Simulation summary

DFT (r2SCAN) run on Ag3AuSe3 (silver gold selenide) [#2] finished: states at Fermi level with spin-orbit coupling = 0.44 per eV per atom